Au3Cu3In2Sn intermetallic [No. 156]; PET-OMAD-S (machine-learned potential); conventional cell volume 164.0 Å³; number of formula units Z 1
InAlPAs [Pmm2]; rVV10; conventional cell volume (4 atoms) 100.6 Å³
lithium barium tin oxide Li2BaSnO4 [No. 121]; DFT-PBEsol; conventional cell volume 220.7 Å³; number of formula units Z 2
thorium copper beryllium silicide Th3Cu3Be2Si [No. 189]; DFT (r2SCAN); unit-cell volume 173.9 Å³; number of atoms in the cell 9; volume per atom 19.32 Å³
cubic cadmium telluride [No. 216]; DFT-PBE; unit cell volume (8 atoms) 289.9 Å³; volume per atom 36.23 Å³
Hg3PbSe2Te2 [No. 8]; MACE-MPA-0 (machine-learned potential); unit cell volume (16 atoms) 587.1 Å³
Cs2NaPuBr6 [Fm-3m]; r2SCAN+U; unit cell volume (40 atoms) 1516 Å³
InAl3N2As2 [P3m1]; HISS; cell volume V 136.5 Å³; number of atoms in the cell 8; volume per atom 17.07 Å³
Cu2GeSeS2 [No. 44]; DFT (r2SCAN); unit-cell volume (12 atoms) 232.1 Å³; volume per atom 19.34 Å³
ZrHfCaPbO6 [No. 216]; DFT (r2SCAN); cell volume (Z = 4) 558.3 Å³
L12 PdCu3 [Pm-3m]; DFT (r2SCAN); unit cell volume 49.56 Å³; number of formula units Z 1; volume per atom 12.39 Å³
Li3GdBr6 [C2]; r2SCAN+rVV10; cell volume 517.2 Å³; number of atoms in the cell 20
scandium gallium aluminum oxide Sc2GaAlO6 [No. 187]; MACE-MPA-0 (machine-learned potential); volume of the unit cell 109.9 Å³; number of atoms in the cell 10
chromium titanium oxide CrTiO3 [No. 9]; r2SCAN+U; unit-cell volume (Z = 4) 204.8 Å³
calcium molybdenum technetium germanide CaMo3Tc3Ge6 [No. 183]; DFT (r2SCAN); unit cell volume 214.1 Å³; number of atoms in the cell 13
BaSrZr2O6 [Amm2]; BLYP; unit-cell volume 307.5 Å³; number of formula units Z 2
Pt2GeSi2 [No. 194]; DFT-PBEsol; unit cell volume 163.8 Å³; number of atoms in the cell 10
TiWCo5Pt intermetallic [No. 25]; DFT-PBEsol; conventional cell volume (Z = 1) 93.92 Å³
ScCa3NSb2 [No. 71]; GAM; volume of the conventional unit cell (Z = 2) 354.6 Å³
niobium vanadium arsenide NbV2As3 [No. 26]; DFT (r2SCAN); unit cell volume (Z = 2) 197.0 Å³
Pt3Al4 intermetallic [No. 12]; DFT-PBE (remark: doubtful: it relaxed to a cell whose proportions differ from the given one's by over 8%); volume of the unit cell 249.3 Å³; number of formula units Z 2
Mn3CrS8 [R-3m]; r2SCAN+rVV10; volume of the conventional unit cell (hexagonal axes, Z = 3) 657.7 Å³
acetonitrile [No. 14]; rVV10; unit-cell volume (24 atoms) 233.6 Å³
ScHf2Al9 intermetallic [No. 123]; DFT (r2SCAN); cell volume V (Z = 1) 202.1 Å³